compound & symmetry & method & real relative permittivity (n² − k²) at 633 nm & imaginary part of the dielectric constant at a wavelength of 633 nm \\
\hline
CaCuZnSn2 & I-4m2, tetragonal & DFT (r2SCAN) & 3.7 & 17 \\
ZrGa2Al & P4/mmm, tetragonal & DFT (r2SCAN) & -4.4 & 15 \\
La5MgAl4 & P4/mmm & DFT (r2SCAN) & -3.8 & 23 \\
Ti2Ni2Pt2ZnAl & P-4m2 & DFT (r2SCAN) & 8.4 & 18 \\
LaHg2Cd & Fm-3m, cubic & DFT (r2SCAN) & -9.9 & 8.8 \\
MgAg4Ga2 & I4/mmm & DFT (r2SCAN) & -25 & 18 \\
TaWMoMn & F-43m, cubic & DFT (r2SCAN) & -1.0 & 41 \\
YFe2Al & Pmma, orthorhombic & DFT (r2SCAN) & 0.37 & 19 \\